Calculated properties

[hybrid DFT (HSE06)] orthorhombic SnCSi (space group Imm2): calculated E_g = 0.00 eV
[r2SCAN+U, quasi-harmonic to first order] inverse trirutile Cr2MoO6: average linear thermal expansion coefficient at 300 K (r2SCAN+U) = 4.4 ppm/K, average linear CTE (300–1000 K, r2SCAN+U) = 5.8 ppm/K, average Grüneisen parameter at 300 K (r2SCAN+U) = 1.00, product of volumetric thermal expansion coefficient and isothermal bulk modulus at 300 K (r2SCAN+U) = 2.87 MPa/K
[DFT (r2SCAN)] monoclinic KLiTmF5 (space group P21/c): vibrational free energy at 50 K = 49 meV/atom, vibrational free energy at 100 K = 47 meV/atom, vibrational free energy at 200 K = 35 meV/atom, vibrational free energy at 298 K = 14 meV/atom, vibrational free energy at 600 K = -90 meV/atom, vibrational free energy at 1000 K = -286 meV/atom
[r2SCAN, quasi-harmonic to first order] LaMn4Si2 (space group Cmmm): α_V/3 at 300 K (r2SCAN) = 9.4 ppm/K, linear thermal expansivity α averaged from 300 K to 1000 K using the r2SCAN meta-GGA = 9.3 ppm/K, r2SCAN-calculated mean Grüneisen constant at 300 K = 0.97, constant-volume thermal pressure coefficient at 300 K from the r2SCAN functional = 2.15 MPa/K
[r2SCAN + spin-orbit coupling] orthorhombic Ag2S (space group Cmcm), p-type transport: Seebeck coefficient α for a doping density of 1e+18/cm³ at 600 K = 718 μV K⁻¹, Seebeck coefficient α for a doping density of 1e+19/cm³ at 600 K = 519 μV K⁻¹, Seebeck coefficient α for a doping density of 1e+20/cm³ at 600 K = 323 μV K⁻¹, Seebeck coefficient α for a doping density of 1e+21/cm³ at 600 K = 147 μV K⁻¹
[DFT (r2SCAN)] tetragonal Hf2Zr3Zn (space group P4/mmm): absorption cross section per unit volume of a small sphere in water from 400 to 700 nm = 16 μm²/μm³, absorption cross section per unit volume of a small sphere in water from 700 to 1350 nm = 5.1 μm²/μm³
[DFT (r2SCAN)] hexagonal MnNiGa (space group P63/mmc): unscreened free-carrier plasma energy ħω_p = 6.08 eV, minimum Drude plasma frequency over polarization directions = 5.95 eV, lowest plasmon frequency = 15.05 eV, plasmonic quality factor −ε_1/ε_2 at 633 nm = 0.05, fraction of incident sunlight absorbed by an opaque specimen = 41 %, visible light transmission (VLT) through a 10 nm film = 28 %
[DFT (r2SCAN)] monoclinic SrZn3Ge2 (space group C2/m): unscreened free-carrier plasma energy ħω_p = 2.94 eV, minimum Drude plasma frequency over polarization directions = 1.89 eV, lowest plasmon frequency = 13.15 eV, fraction of incident sunlight absorbed by an opaque specimen = 44 %, visible light transmission (VLT) through a 10 nm film = 16 %, spectral width of the hyperbolic regime = 0.00 eV
[r2SCAN+rVV10] film of hexagonal BaAgP (10-12) on cubic ScNiSb (110): work of interfacial separation = 1.72 J/m2, smallest cross-interface atomic separation = 2.30 Å, interface dipole = -1.29 eV
[r2SCAN+rVV10 with HSE06 band edges] monoclinic HfZrO4 (10-2) [ferroelectric hafnia (210)]/monoclinic ScAl3N4 (010) [wurtzite (11-20)] heterojunction: VBM of HfZrO4 relative to ScAl3N4 = -1.42 eV, CBM of HfZrO4 relative to ScAl3N4 = -0.738 eV
[DFT (r2SCAN)] rhombohedral Cu5Ge (space group R32): N(E) within ~0.2 eV of E_F = 0.273 states/eV per atom, isotropically averaged Drude plasma energy = 6.306 eV, ħω_p,ab = 6.285 eV, Drude plasma energy ħω_p along the c axis = 6.348 eV, (ρλ)_avg over directions = 10.59 10⁻¹⁶ Ω m², in-plane ρλ product = 10.07 10⁻¹⁶ Ω m²
[r2SCAN+rVV10] monoclinic Na3AlTe3 (space group P21/c): hole eff. mass (11° from [10−1]) = 0.97 m₀, hole eff. mass (29° from [101]) = 1.6 m₀, hole effective mass along the b axis = 3.4 m₀
[DFT (r2SCAN)] orthorhombic Gd2US5 (100) (space group Pnma), a half-occupied layer of S termination above U, from the bulk band edges: surface electron affinity (EA) = 3.70 eV
[hybrid DFT (HSE06)] monoclinic ordered Mg0.5Zn0.5SiP2O8 (space group C2/m): calculated minimum direct band gap = 6.682 eV
[r2SCAN+rVV10 with HSE06 band edges] orthorhombic Sr2MgSb2 (space group Cmc21), O replacing Sb, Wyckoff site 4a, x = 0, y = 0.17, z = 0.74: donor level (+/0) above E_v = 0.98 eV, donor level (+/0) below E_c = 0.39 eV, acceptor level (0/-) above E_v = 1.29 eV, acceptor level (0/-) below E_c = 0.07 eV
[PET-MAD-S 1.6+D3(BJ) (machine-learned potential)] Rb4HCl3 (space group Cmmm): cell volume per atom = 33.6 Å^3/atom
[DFT (r2SCAN)] orthorhombic La3Co4 (space group Immm): bulk modulus = 59 GPa
[DFT (r2SCAN)] tetragonal Al2SeO6 (space group P42/mnm), temperature: 300, grain: 20: lattice thermal conductivity along [001] at 300 K obtained by solving the BTE with r2SCAN force constants = 42.11 W m⁻¹ K⁻¹
[hybrid DFT (HSE06)] Ca2LaGeS4Cl3 (space group Cmc21): calculated lowest direct bandgap = 3.78 eV, calculated E_g^SOC = 3.58 eV
[DFT (r2SCAN)] monoclinic BaSr2RhO6 (space group P21/c): E(VB) − E(VB−1) in the spin channel of the valence-band maximum = 0.00 eV
[r2SCAN shifted to the HSE06 gap] tetragonal Ra3In2O6 (space group I4/mmm): calculated excess of the optical onset over the energy gap = 0.65 eV, lowest photon energy with direct absorption coefficient α_dir ≥ 10 μm⁻¹ = 4.05 eV, direct optical absorption coefficient α at λ = 589 nm = 0.00 per μm, maximum theoretical PV efficiency for a 0.5-micrometer-thick absorber (direct absorption only) = 8.7 %
[DFT (r2SCAN)] cubic SrPt4Sn12 (space group Im-3): Fermi-level density of states g(E_F) in the presence of SOC = 0.47 per eV per atom
[DFT (r2SCAN)] cubic Eu2FeH6 (space group Fm-3m): magnetic moment per atom = 1.56 Bohr magnetons per atom
[hybrid DFT (HSE06)] ZnTe, H–Al defect pair (H_i–Al_Zn): binding energy E_b (Al_Zn (q = +1) + H_i (q = +1) -> (Al_Zn–H_i) (q = +2), positive = bound) = -0.42 eV, binding energy E_b (Al_Zn (q = +1) + H_i (q = -1) -> (Al_Zn–H_i) (q = 0), positive = bound) = 0.99 eV
[hybrid DFT (HSE06)] Pb2(BO3)Br (space group P321), Si on B's site: transition level (+/-) above E_v = 3.32 eV, transition level (+/-) below E_c = 0.96 eV
[DD-RSH-CAM] triclinic C8H10N2O6 (space group P1): calculated E_g = 7.03 eV
[DFT (r2SCAN)] orthorhombic HoMnGe (space group Pnma): ΔE_f = -0.71 eV per atom
[DFT (r2SCAN)] orthorhombic Ba6Au3Sb2As (space group Immm) (remark: doubtful): electron effective mass m* = 0.18 m₀
[DFT (r2SCAN)] tetragonal MgIn2GeN4 (space group I-42m): K/G = 2.14, longitudinal wave velocity = 6.44 km/s, v_t = 3.45 km/s, v_m = 3.86 km/s, T_Debye = 481 K, amorphous limit of the lattice thermal conductivity = 1.3 W m⁻¹ K⁻¹
[PBEsol+U+SOC] CdZn3STe3 (space group R3m): lowest zone-centre optic mode frequency (negative when imaginary) = 46.41 1/cm
[DFT (r2SCAN)] Zr5MnSb2 (space group I4/mcm): Fermi-level density of states g(E_F) in the presence of SOC = 0.62 per eV per atom
[hybrid DFT (HSE06)] cubic TiNb15 (space group Pm-3m), +1.6% isotropic strain within the (110) plane: calculated E_g = 0.00 eV